* CuFeCrO4 (space group P4122): r2SCAN+U shifted to the HSE06 gap calculated excess of the optical onset over the energy gap 0.03 eV, threshold energy for direct absorption of 10 per micrometer 2.32 eV, direct-transition absorption coefficient α(589 nm) 0.00 per μm, η_max of an ideal 0.5 μm thick solar cell (direct transitions only) 17.0 %
* KRhTe2 (space group R-3m): r2SCAN+rVV10 shifted to the HSE06 gap calculated excess of the optical onset over the energy gap 0.34 eV, threshold energy for direct absorption of 10 per micrometer 1.61 eV, direct-transition absorption coefficient α(589 nm) 57 per μm, η_max of an ideal 0.5 μm thick solar cell (direct transitions only) 22.7 %
* CsLiOsH6 (space group Cm): r2SCAN shifted to the HSE06 gap calculated excess of the optical onset over the energy gap 0.76 eV, threshold energy for direct absorption of 10 per micrometer 3.00 eV, direct-transition absorption coefficient α(589 nm) 0.00 per μm, η_max of an ideal 0.5 μm thick solar cell (direct transitions only) 3.2 %
* Na2NdYSe4 (space group P2/m): r2SCAN+rVV10 shifted to the HSE06 gap (remark: 4f levels left out) calculated excess of the optical onset over the energy gap 0.76 eV, threshold energy for direct absorption of 10 per micrometer 3.46 eV, direct-transition absorption coefficient α(589 nm) 0.00 per μm, η_max of an ideal 0.5 μm thick solar cell (direct transitions only) 3.0 %
* Pa2O4Te (space group R-3m): r2SCAN shifted to the HSE06 gap calculated excess of the optical onset over the energy gap 0.15 eV, threshold energy for direct absorption of 10 per micrometer 0.83 eV, direct-transition absorption coefficient α(589 nm) 27 per μm, η_max of an ideal 0.5 μm thick solar cell (direct transitions only) 16.9 %
* CaInVCl6 (space group P312): r2SCAN+U+rVV10 shifted to the HSE06 gap calculated excess of the optical onset over the energy gap 0.06 eV, threshold energy for direct absorption of 10 per micrometer 3.45 eV, direct-transition absorption coefficient α(589 nm) 2.7 per μm, η_max of an ideal 0.5 μm thick solar cell (direct transitions only) 17.1 %
* Rb3TlTe4 (space group Immm): r2SCAN+rVV10 shifted to the HSE06 gap calculated excess of the optical onset over the energy gap 0.27 eV, η_max of an ideal 0.5 μm thick solar cell (direct transitions only) 14.0 %
* CrTiGeO6 (space group P42nm): r2SCAN+U shifted to the HSE06 gap calculated excess of the optical onset over the energy gap 0.21 eV, threshold energy for direct absorption of 10 per micrometer 2.18 eV, direct-transition absorption coefficient α(589 nm) 1.0 per μm, η_max of an ideal 0.5 μm thick solar cell (direct transitions only) 18.4 %
* Na4BiPu3S8 (space group R-3m): r2SCAN shifted to the HSE06 gap calculated excess of the optical onset over the energy gap 0.05 eV, threshold energy for direct absorption of 10 per micrometer 3.01 eV, direct-transition absorption coefficient α(589 nm) 0.00 per μm, η_max of an ideal 0.5 μm thick solar cell (direct transitions only) 9.3 %
* DyAgTe2 (space group P-421m): r2SCAN+rVV10 shifted to the HSE06 gap (remark: 4f levels left out) calculated excess of the optical onset over the energy gap 0.50 eV, threshold energy for direct absorption of 10 per micrometer 2.54 eV, direct-transition absorption coefficient α(589 nm) 2.8 per μm, η_max of an ideal 0.5 μm thick solar cell (direct transitions only) 19.5 %
* Mn2O(PO4) (space group C2/c): r2SCAN+U shifted to the HSE06 gap calculated excess of the optical onset over the energy gap 0.03 eV, threshold energy for direct absorption of 10 per micrometer 2.13 eV, η_max of an ideal 0.5 μm thick solar cell (direct transitions only) 24.7 %
* Si2PoSe3 (space group Cm): r2SCAN+rVV10 shifted to the HSE06 gap calculated excess of the optical onset over the energy gap 0.61 eV, threshold energy for direct absorption of 10 per micrometer 3.22 eV, direct-transition absorption coefficient α(589 nm) 0.093 per μm, η_max of an ideal 0.5 μm thick solar cell (direct transitions only) 11.6 %